| compound | symmetry | case | theory | remark | result | experiment |
|---|---|---|---|---|---|---|
| triclinic CuAg₃Pb₂Te₆ | P1 | - | HSE06 | - | theoretical band gap 0.00 eV | - |
| orthorhombic Ti₂MoAl₃ | Cmmm | - | r2SCAN | - | volume 15.6 Å³ per atom | - |
| orthorhombic TmMg₇(001) surface | Cmcm | - | r2SCAN | - | adsorption energy of whole H2 in r2SCAN -0.21 eV | - |
| tetragonal Mn₂NiCu | I4/mmm | - | OFR2 | - | largest atomic moment 3.16 μB; magnetisation 0.00 T; size of the spin polarisation at Fermi level 0.00 %; lead of parallel spins over the best other order -185 meV per magnetic atom | - |
| MoN(11-20) [P6₃mc]/MnF₂(101) [P4₂/mnm] stack | - | - | r²SCAN+rVV10 | this method failed a lab check: work of separation | work of separation 1.79 J/m² | - |
| tetragonal CoNiHg₂ | P4/mmm | - | r2SCAN | not the ground state | lowest optical phonon at the zone centre (negative if imaginary) 75.37 cm⁻¹ | - |
| trigonal Sc₂Ti₃N₄ | P-3m1 | with the lattice vectors of Sc₂Hf₃N₄ | r2SCAN | - | mean distance to the nearest neighbour 2.207 Å; mean distance from the Ti site to its first shell of neighbours 2.183 Å | - |
| trigonal RbKRhCl₆ | P312 | - | r²SCAN+rVV10 | - | energy above hull 124 meV/atom; cohesive energy 3.11 eV/atom; density 2.58 g/cm³ | - |
| tetragonal Zn₂SiO₄ | I-42m | - | r2SCAN | - | energy above hull 30 meV/atom; cohesive energy 4.94 eV/atom; density 4.31 g/cm³ | Zn2SiO4 (willemite, R-3): density 3.9 g/cm³ |
| η-Zr₄Ru₂N | - | - | r2SCAN | - | states at the Fermi level per eV per atom of its element (Zr 4d) 0.34; states at the Fermi level per eV per atom of its element (Ru 4d) 0.31; states at the Fermi level per eV per atom of its element (N 2p) 0.027 | - |
| zinc-blende ZnSe | F-43m | interstitial Se | r²SCAN with HSE06 band edges | - | emission width at 300 K (electron capture at charge +1) 0.27 eV | - |
| monoclinic CuSc₂NpO₈ | C2/m | - | r²SCAN shifted to the HSE06 gap | - | refractive index at long wavelengths 2.36; electronic permittivity 5.55; refractive index at 589 nm 2.56; birefringence at long wavelengths 0.400; birefringence at 589 nm 0.513; onset of direct absorption at 1 per μm 2.65 eV | - |
| tetragonal Fe₄Pd₅Pt₄ | I4/m | - | r²SCAN + SOC | - | magnetic hardness parameter 1.01; bound on the energy product 222 kJ/m³; spin magnetisation 1.06 T | - |
| AlN | - | +0.5% uniaxial strain parallel to [0001] | MEAM (force field) | - | lowest optical phonon at the zone centre (negative if imaginary) 191.3 cm⁻¹ | - |
| monoclinic MgP₄(100) surface | P2₁/c | a half layer of Mg termination above P | r2SCAN | - | tensile surface stress averaged over directions -0.7 N/m | - |
| orthorhombic SrO₃ | Aea2 | - | r²SCAN shifted to the HSE06 gap | - | refractive index at 589 nm (along a) 1.68; refractive index at 589 nm (along b) 1.74; refractive index at 589 nm (along c) 1.66 | - |
| trigonal Ni₆SnSb | P-3m1 | SL with (m, n) = (2, 2) | PBEsol+DMFT | - | largest lasting moment of a d shell in the paramagnet 0.088 μB; largest instantaneous moment of a d shell 0.982 μB; mass enhancement of the quasiparticles 1.500 | - |
| trigonal Mg₆Pd₂Cu | P-3m1 | - | r2SCAN | - | wavelength (dip in reflectance) 630 nm; reflectance (dip in reflectance) 64 % | - |
| orthorhombic Ba₂CoTaO₆ | Immm | - | r²SCAN+U | - | field gradient Vzz (Ba) -1.27 ×10²¹ V/m²; field gradient's asymmetry (Ba) 0.08; quadrupole coupling size (Ba) 7.27 MHz; highest NQR line (Ba) 3.64 MHz; field gradient Vzz (Co) 19.6 ×10²¹ V/m²; field gradient's asymmetry (Co) 0.24 | - |
| orthorhombic Mg₃SeS₂ | Immm | S interstitial | HSE06 | - | transition level above valence band (+2/+1) 0.05 eV; transition level below conduction band (+2/+1) 3.17 eV; transition level above valence band (+1/0) 0.48 eV; transition level below conduction band (+1/0) 2.74 eV | - |
| rhombohedral Ca₂Rh₃Sb | R-3m | - | r2SCAN | - | formation energy -0.69 eV per atom | - |
| monoclinic Zr₄CoBi | P2₁/m | - | r2SCAN | - | states at the Fermi level 0.81 per eV per atom | - |
| tetragonal BaPdSn₂Si | I4mm | - | r2SCAN | - | states at the Fermi level per eV per atom of its element (Ba 5d) 0.23; states at the Fermi level per eV per atom of its element (Pd 4d) 0.16; states at the Fermi level per eV per atom of its element (Sn 5s) 0.051; states at the Fermi level per eV per atom of its element (Sn 5p) 0.31; states at the Fermi level per eV per atom of its element (Si 3p) 0.35 | - |
| Na3PaF8 | I4/mmm | - | r2SCAN | - | theoretical band gap 4.94 eV | - |
| rhombohedral ZnInGaO₄ | R3m | vanadium dopant on a Ga site | DD-RSH-CAM | - | transition level above valence band (+1/0) 2.71 eV; transition level below conduction band (+1/0) 1.75 eV | - |
| C3H7Br2NO2Pb | P21/c | - | r²SCAN+rVV10 | - | electrons per atom (filled shells, N 2p) 3.8; band centre from the valence band top (filled shells, N 2p) -8.32 eV; electrons per atom (filled shells, H 1s) 0.6; band centre from the valence band top (filled shells, H 1s) -6.49 eV; electrons per atom (filled shells, Pb 6s) 2.0; band centre from the valence band top (filled shells, Pb 6s) -6.30 eV | - |
| tetragonal FeCo₂Ge | P4/mmm | - | r2SCAN | - | density of states within about 0.4 eV of the Fermi level 0.272 states/eV per atom; spin polarisation near the Fermi level 15.27 %; highest zone-centre vibration of the computed cell 298.5 cm⁻¹; largest spin moment on one atom 3.140 μB | - |
| Y₃Ge₄(001) [Cmcm]/Bi₂O₂Te(101) [I4/mmm] stack | - | - | r²SCAN+rVV10 | - | shortest distance across 2.06 Å; interface dipole -0.635 eV | - |
| Zr5S8 | R-3m | (0001) surface, ending in half a plane of Zr over 3 S | r2SCAN | - | surface energy 0.50 J/m² | - |
| monoclinic Na₂Zn₂S₃(010) surface | C2/c | - | r²SCAN+rVV10 | - | surface energy 0.48 J/m² | - |
| orthorhombic Sr₂PtCu₃ | Pmm2 | - | r2SCAN | - | elastic constant (C11) 74.4 GPa; elastic constant (C12) 37.8 GPa; elastic constant (C13) 38.1 GPa; elastic constant (C22) 111 GPa; elastic constant (C23) 57.7 GPa; elastic constant (C33) 111 GPa | - |
| monoclinic Cu₃POSe₃ | Cm | F dopant on an O site, in the growth environment that most promotes this defect | r²SCAN with HSE06 band edges | - | formation energy with Fermi level at valence band top (charge -1) 1.08 eV | - |